DFT results

double perovskite Nd2MgIrO6
functional: r2SCAN
largest spin moment within a sphere without 4f moments: 0.45 μB
best other order less best altermagnet: -5.5 meV per magnetic atom